| Crystal | Space group | Case | Functional | Seebeck coefficient at 600 K and a carrier concentration of 1e+18 cm⁻³ [μV/K] | Seebeck coefficient at 600 K and a carrier concentration of 1e+19 cm⁻³ [μV/K] | Seebeck coefficient at 600 K and a carrier concentration of 1e+20 cm⁻³ [μV/K] | Seebeck coefficient at 600 K and a carrier concentration of 1e+21 cm⁻³ [μV/K] |
|---|---|---|---|---|---|---|---|
| tetragonal KMgCl₃ | No. 127 | hole transport | HSE06 + SOC | 750 | 551 | 354 | 166 |